Calculated properties

Crystal  Symmetry  Case  Functional  Remark  Result
LaNiAs  I41md, tetragonal  -  DFT (r2SCAN)  -  colour CIELAB (L*) 72; colour CIELAB (a*) 0.00; colour CIELAB (b*) 8; colour CIELAB (C*) 8
Ni8ZnP2  P-1, triclinic  -  DFT (r2SCAN)  -  states at the Fermi level per eV per atom of its element (Ni 3d) 0.68; states at the Fermi level per eV per atom of its element (Zn 3d) 0.016; states at the Fermi level per eV per atom of its element (P 3p) 0.27
Cs2Zr(IO3)6  R-3  -  DFT (r2SCAN)  -  electron mass (in the ab plane) 3.1 m_e; electron mass (along c) 2.8 m_e
GdBiCuO4  I4mm, tetragonal  -  r2SCAN+U+rVV10  -  field gradient Vzz (Gd) -5.28 ×10²¹ V/m²; field gradient's asymmetry (Gd) 0.02; quadrupole coupling size (Gd) 162 MHz; highest NQR line (Gd) 81.1 MHz; field gradient Vzz (Bi) -11.1 ×10²¹ V/m²; field gradient's asymmetry (Bi) 0.00
TlCuAsO4  C2/c, monoclinic  -  r2SCAN and HSE06  -  strongest infrared line 852 cm-1; strongest infrared line's intensity 489 km/mol; total infrared intensity 3383 km/mol; highest polar longitudinal frequency 900 cm-1
NaErO2  C2/c, monoclinic  absolute temperature 300 K  DFT (r2SCAN)  -  median free path (heat carriers) 45 nm; median speed (heat carriers) 3.0 km/s; median lifetime (heat carriers) 16 ps
Sc4InGaN6  Pmm2, orthorhombic  v_N^0 center (site 5 of 6), 24-atom cell, μi = μi(pure element)  PET-OMat-S (machine-learned potential)  -  formation energy 2.82 eV
BaAl2Te4  Cccm, orthorhombic  -  r2SCAN + SOC  -  undoped conductivity over relaxation time (a, 900 K) 0.00012 ×10¹⁸ per Ω m s; undoped conductivity over relaxation time (b, 900 K) 9.5e-05 ×10¹⁸ per Ω m s; undoped conductivity over relaxation time (c, 900 K) 9.6e-05 ×10¹⁸ per Ω m s
spinel V3O4  -  -  DFT (r2SCAN)  -  volume 10.7 Å³ per atom
Zr4N4AtI3  Amm2, orthorhombic  -  rev-vdW-DF2  -  energy relative to the Fmm2 order 0.462 meV/atom
Ba2Sr5B4S13  C2/c, monoclinic  -  the study of doping limits (r2SCAN+rVV10, against HSE06's band edges)  -  n-type doping limit below the conduction-band bottom 0.699 eV; p-type doping limit above the valence-band top 0.06 eV
Pd13S2  P-1, triclinic  -  DFT (r2SCAN)  -  electrons per atom (filled shells, Pd 4d) 9.3; band centre from the Fermi level (filled shells, Pd 4d) -2.65 eV; electrons per atom (filled shells, S 3p) 4.0; band centre from the Fermi level (filled shells, S 3p) -7.10 eV
Au(SeO3)Cl  P-1, triclinic  S_O center, 2i site at (0.09, 0.0, 0.68)  r2SCAN+rVV10 with HSE06 band edges  -  zero phonon line (electron capture at charge +1) 2.18 eV; relaxation energy (electron capture at charge +1) 0.66 eV; mean phonon energy (electron capture at charge +1) 35 meV; classical barrier to nonradiative capture (electron capture at charge +1) 0.88 eV; emission peak if radiative (electron capture at charge +1) 1.52 eV; emission width at 300 K (electron capture at charge +1) 0.46 eV
MnCmO3  Pnma  -  r2SCAN+U shifted to the HSE06 gap  -  theoretical onset above band gap 0.83 eV; onset of direct absorption at 10 per μm 2.90 eV; direct absorption at 589 nm 0.022 per μm; efficiency of an ideal solar cell 0.5 μm thick by direct absorption 7.5 %
HfRhPdZn  I-4m2  -  DFT (r2SCAN)  -  mean Bader charge (Hf) 1.74 e; mean Bader charge (Rh) -1.02 e; mean Bader charge (Pd) -0.88 e; mean Bader charge (Zn) 0.16 e
La3Al5O12 garnet  -  -  hybrid DFT (HSE06)  -  net magnetic moment 0.00 μB per atom
Sc6Ge2SeS3  C2/m, monoclinic  -  DFT (r2SCAN)  -  unscreened plasma energy of free electrons 3.80 eV; least unscreened plasma energy over polarisations 3.38 eV; lowest plasmon 18.05 eV; sunlight absorbed by an opaque piece 57 %; daylight through a 10 nm film 38 %; width of hyperbolic range 0.00 eV
defect chalcopyrite cadmium gallium telluride  -  -  r2SCAN+rVV10 and r2SCAN  signs depend on the cell's orientation  piezoelectric stress coefficient (e14) 0.10 C/m²; piezoelectric stress coefficient (e15) 0.01 C/m²; piezoelectric stress coefficient (e31) 0.03 C/m²; piezoelectric stress coefficient (e36) 0.11 C/m²
ZrNb3Fe8  P-4m2  double counting: fixed, bands: r2scan, kelvin: 600  r2SCAN+DMFT at 600 K with a fixed double counting  -  magnetic ions' share of the states at the poorer edge of the gap by DMFT, taken as 0 if there is no gap or a wide band sets it 0.00 %
Tl on a ZnSe(001) substrate  -  -  r2SCAN with HSE06 band edges  this method failed a lab check: a barrier's change between two contacts on one III–V crystal; this method failed a lab check: a barrier's change between two nitrides or other such compounds on Si or Ge  electron barrier 1.30 eV; hole barrier 0.99 eV
CaLaNi2Sb2  P63/mmc, hexagonal  -  DFT (r2SCAN)  -  states at the Fermi level per eV per atom of its element (Ca 3d) 0.18; states at the Fermi level per eV per atom of its element (La 5d) 0.30; states at the Fermi level per eV per atom of its element (La 4f) 0.057; states at the Fermi level per eV per atom of its element (Ni 3d) 0.65; states at the Fermi level per eV per atom of its element (Sb 5s) 0.011; states at the Fermi level per eV per atom of its element (Sb 5p) 0.34
AgSn2InTe4  P2/m, monoclinic  -  PET-OMAD-S (machine-learned potential)  without LO-TO splitting  highest zone-center phonon frequency 135 cm⁻¹
wurtzite GaN  P63mc  interstitial Mg  r2SCAN with HSE06 band edges  further charges may be stable  transition level above valence band (+2/+1) 3.09 eV; transition level below conduction band (+2/+1) 0.11 eV; transition level above valence band (+1/0) 3.17 eV; transition level below conduction band (+1/0) 0.03 eV
GdRhPt  Imma, orthorhombic  -  DFT (r2SCAN)  -  electrons per atom (filled shells, Pt 5d) 8.9; band centre from the Fermi level (filled shells, Pt 5d) -3.81 eV
VRhSn  F-43m, cubic  -  DFT (r2SCAN)  -  electrons per atom (filled shells, Sn 5p) 2.9; band centre from the valence band top (filled shells, Sn 5p) -2.59 eV
BaMn3(P2O7)2  P21/c, monoclinic  absolute temperature 600 K  r2SCAN+U  -  frequency below which heat is carried in 100 nm grains (50%) 53 cm-1; frequency below which heat is carried in 100 nm grains (90%) 226 cm-1
HgCd2S3  Cc  S on Cd's site, site 4a at 0.0 0.25 0.5  r2SCAN+rVV10 with HSE06 band edges  further charges may be stable  transition level above valence band (+2/+1) 0.23 eV; transition level below conduction band (+2/+1) 1.29 eV; transition level above valence band (+1/0) 0.78 eV; transition level below conduction band (+1/0) 0.74 eV
BiInF4  C2/c, monoclinic  -  hybrid DFT (HSE06)  -  lowest optical phonon at the zone centre (negative if imaginary) -92.73 cm⁻¹
LaCu2Ga5  Immm, orthorhombic  -  r2SCAN with the coupling to phonons  -  Sommerfeld coefficient γ in r2SCAN, with any correction for spin-orbit coupling 6.97 mJ/(mol K²)
SrBiO(AsO4)  P-1  -  r2SCAN shifted to the HSE06 gap  -  refractive index at long wavelengths 1.91; electronic permittivity 3.63; refractive index at 589 nm 1.95; birefringence at long wavelengths 0.041; birefringence at 589 nm 0.047; Abbe number 31
CaY2CSb  P4/mmm  -  DFT (r2SCAN)  -  band centre from the Fermi level (filled shells, Sb 5p) -3.45 eV
CoGa2  P4/mmm, tetragonal  -  DFT (r2SCAN)  the magnetic order is undecided  largest atomic moment 0.13 μB; magnetisation 0.04 T; size of the spin polarisation at Fermi level 5 %; lead of parallel spins over the best other order 1 meV per magnetic atom